| Formula | Space group | Functional | Result |
|---|---|---|---|
| HfMoC2 | P4/mmm | r²SCAN | unit cell volume (Z = 1) 45.20 Å³ |
| ScZnInO4 | R3m, No. 160 | SevenNet-l3i5+D3(BJ) (machine-learned potential) | conventional cell volume (hexagonal axes) 269.6 Å³; number of atoms in the cell 21 |
| magnesium orthosilicate | Fddd, No. 70 | rigid-ion Morse (force field) | unit cell volume (Z = 8) 610.7 Å³ |
| YBi2SbTe6 | Pm | r²SCAN+rVV10 | unit cell volume (20 atoms) 692.0 Å³ |
| Ga2AlNP2 | P3m1, No. 156 | GGA-PBEsol | unit cell volume 205.4 Å³; number of atoms in the cell 12 |
| MnRh2Pt | I-4m2, No. 119 | r²SCAN | unit-cell volume (8 atoms) 113.4 Å³; volume per atom 14.18 Å³ |
| Sc2SnAs | R-3m, No. 166 | DFT-LDA | unit-cell volume (hexagonal axes, 12 atoms) 254.7 Å³ |
| uranium(VI) oxide | Pm-3n, No. 223 | r²SCAN+U | cell volume V 80.08 Å³; number of formula units Z 2 |
| ScAg2 | I4/mmm, No. 139 | r²SCAN | unit cell volume 111.4 Å³; number of formula units Z 2; volume per atom 18.56 Å³ |
| Si4H | P2/m, No. 10 | GGA-PBE | volume of the conventional unit cell 429.4 Å³; number of atoms in the cell 20; volume per atom 21.47 Å³ |
| MnFePd3Ni3 | Pmmm, No. 47 | r²SCAN | volume of the unit cell 103.1 Å³; number of formula units Z 1 |
| ScHf3C2S2 | P3m1, No. 156 | optB86b-vdW | unit cell volume 118.6 Å³; number of formula units Z 1; volume per atom 14.82 Å³ |
| Sc3Zn4Si2 | P-62m, No. 189 | HSE | unit cell volume (9 atoms) 150.2 Å³; volume per atom 16.69 Å³ |
| BaSeP2O8 | C2/m, No. 12 | HSE | unit cell volume 335.9 Å³; number of atoms in the cell 24 |
| LiCrF3 | Cc, No. 9 | r²SCAN+U | unit cell volume 226.8 Å³; number of formula units Z 4 |
| SrFeSbO5 | P-1, No. 2 | r²SCAN | volume of the unit cell 217.3 Å³; number of formula units Z 2; volume per atom 13.58 Å³ |
| La4IrIn3 | Pmm2, No. 25 | GGA-PBEsol | conventional cell volume (8 atoms) 232.9 Å³ |
| Pb2CdRuO6 | P2_1/c, No. 14 | r²SCAN | unit-cell volume (20 atoms) 268.6 Å³ |
| NbZn | P2_1/m, No. 11 | GGA-PBEsol | cell volume 62.39 Å³; number of formula units Z 2 |
| Ta4Nb4Cr12CoNi3 | C2/m, No. 12 | SevenNet-l3i5 (machine-learned potential) | cell volume 657.2 Å³; number of formula units Z 2; volume per atom 13.69 Å³ |
| MgGe2O3 | P4mm | rev-vdW-DF2 | volume of the conventional unit cell (Z = 2) 182.8 Å³ |
| Hf2TiGeO8 | P2, No. 3 | optB88-vdW | unit cell volume 153.6 Å³; number of formula units Z 1 |
| MoO(OH) | P2_1/m, No. 11 | r²SCAN+U | unit cell volume 84.48 Å³; number of formula units Z 2 |
| Fe6ZnAl | Amm2, No. 38 | r²SCAN | cell volume V (16 atoms) 195.0 Å³ |
| Sr2PtSe | R-3m, No. 166 | r²SCAN | cell volume V (hexagonal axes, 12 atoms) 359.6 Å³; volume per atom 29.96 Å³ |
| Ba4MnAs4 | P4_2/nmc, No. 137 | r²SCAN+rVV10 | cell volume (Z = 2) 600.3 Å³ |
| CdI2-type manganese iodide | - | optB86b-vdW | volume of the conventional unit cell (3 atoms) 98.28 Å³ |
| InGaN2 | Pmc2_1, No. 26 | GGA-PBEsol | unit cell volume 106.3 Å³; number of formula units Z 2; volume per atom 13.29 Å³ |
| silver indium diselenide | R-3m, No. 166 | r²SCAN+rVV10 | unit-cell volume (hexagonal axes) 265.9 Å³; number of formula units Z 3; volume per atom 22.16 Å³ |
| CsNaMg2SbAs | Imm2, No. 44 | PET-MAD-S 1.6 (machine-learned potential) | volume of the conventional unit cell 756.7 Å³; number of formula units Z 4 |
| CuPO3F·2H2O | P21/c | r²SCAN+rVV10 | cell volume 479.5 Å³; number of formula units Z 4 |
| Ni2GaBi | Pmc2_1, No. 26 | SevenNet-l3i5 (machine-learned potential) | unit cell volume 133.6 Å³; number of atoms in the cell 8 |